{"compound": "Pb3CdSSe3", "space_group": "Imm2", "system": "+0.5% biaxial strain in the (001) plane", "method": "rVV10", "lowest q = 0 optical phonon frequency ν_opt (minus sign if imaginary) [1/cm]": 23.28}
{"compound": "I4/mmm TaNi2(001) on Fddd TiSi2(111)", "method": "r²SCAN+rVV10", "work of separation per unit area [J m-2]": 4.19, "shortest nearest-neighbour distance across the interface [Å]": 2.16, "contact potential difference [eV]": 0.63}
{"compound": "AgCa2O6Te", "space_group": "P1, no. 1", "method": "r2SCAN", "principal component of the electric field gradient at the silver site [×10²¹ V/m²]": -8.41, "Ag-site field-gradient asymmetry parameter": 0.26, "principal component of the electric field gradient at the tellurium site [×10²¹ V/m²]": -8.82, "Te-site field-gradient asymmetry parameter": 0.15}
{"compound": "YCuMnTe3 (yttrium copper manganese telluride)", "space_group": "Cmcm, no. 63", "method": "r²SCAN+rVV10", "mean phonon frequency [1/cm]": 115, "Debye temperature from the mean phonon frequency [K]": 221, "largest frequency gap in the phonon band structure [1/cm]": 0, "vibrational energy at 0 K [meV atom⁻¹]": 21.4, "cv at 298 K [J/(g K)]": 0.246}
{"compound": "beryl (Al2Be3O18Si6)", "method": "r2SCAN", "Fröhlich coupling constant α for electrons": 1.89, "conduction-band polaron binding energy [meV]": 207, "e⁻ polaron eff. mass [m₀]": 0.77, "hole Fröhlich parameter αh": 4.78, "binding energy of the hole polaron [meV]": 551, "mean LO phonon frequency ωLO [meV]": 107}
{"compound": "Zr6TaN7 (zirconium tantalum nitride)", "space_group": "R-3, no. 148", "method": "r2SCAN", "average volume per atom [Å^3/atom]": 11.8}
{"compound": "Ti3Ta2NbW3Al3", "space_group": "Imm2", "method": "r2SCAN", "ΔHf [eV atom⁻¹]": -0.22}
{"compound": "Ir3La8PTe4", "space_group": "R-3m, no. 166", "method": "r²SCAN+rVV10", "volume-normalized absorption cross section of a small nanosphere in water (400–700 nm) [μm²/μm³]": 7.9, "volume-normalized absorption cross section of a small nanosphere in water (700–1350 nm) [μm²/μm³]": 6.2}